First-principles data

Q: What does LAK give for hafnium diantimonide (space group I4/mmm)?
A: The unit-cell volume is 141.1 Å³, the number of atoms in the cell is 6 and the volume per atom is 23.51 Å³.

Task: estimate the r²SCAN0 result for MgAl₆O₁₀ (space group Cm).
Answer: unit-cell volume (136 atoms) 1242 Å³